## LaPd<sub>2</sub>Ge<sub>2</sub> in I4/mmm
r2SCAN results
unit cell volume: 194.6 Å³
number of formula units Z: 2
volume per atom: 19.46 Å³

## OCl<sub>2</sub> in I4<sub>1</sub>/amd
rev-vdW-DF2 results
conventional cell volume (Z = 8): 494.6 Å³

## Sc<sub>3</sub>Ir<sub>2</sub>In in P4/mmm
r2SCAN results
unit cell volume (Z = 1): 112.1 Å³
volume per atom: 18.69 Å³

## Li2LaBiSe4 in P2/m
PET-OMat-S (machine-learned potential) results
cell volume: 202.8 Å³
number of formula units Z: 1

## LiPbCoH<sub>6</sub> in P3m1
PBEsol results
volume of the conventional unit cell (9 atoms): 84.30 Å³

## Zr<sub>6</sub>MoSn in Pm-3
r²SCAN+SOC results
conventional cell volume: 172.7 Å³
number of formula units Z: 1

## TaNb in Pm-3m
vdW-DF-cx results
unit cell volume (2 atoms): 35.45 Å³

## NaZn2AlTe4 in I-42m
r2SCAN results
volume of the conventional unit cell: 500.1 Å³
number of atoms in the cell: 16
volume per atom: 31.26 Å³

## Cs3Ba(AsO4)2 in C2/m
r2SCAN results
unit-cell volume: 578.2 Å³
number of formula units Z: 2
volume per atom: 20.65 Å³

## Na2CoSnSe4 in I-4
MACE-MPA-0 (machine-learned potential) results
remark: doubtful: it relaxed to a cell whose proportions differ from the given one's by over 8%
cell volume V: 457.3 Å³
number of formula units Z: 2

## molybdic oxide (MoO<sub>3</sub>) in Cmcm
BEEF-vdW results
remark: doubtful: it relaxed to a cell whose proportions differ from the given one's by over 8%
conventional cell volume (16 atoms): 226.0 Å³

## Si<sub>2</sub>GeO<sub>6</sub> in C222
PBEsol results
unit cell volume: 263.6 Å³
number of atoms in the cell: 18